DFT results

1. ordered Sr0.8Ca0.2O (R-3m, no. 166): r2SCAN compression modulus 97 GPa
2. B2Al8P2Sb7As (Pm, no. 6): MACE-MPA-0 (machine-learned potential) compression modulus 65 GPa